Computed values

DFT-HSE06 gives cubic strontium nickel tungstate an electronic permittivity of 4.35, a refractive index of 2.09, a birefringence of 0.000, a reflectance below the gap of 0.124 and an electronic polarisability of 15.5 Å³ per formula unit.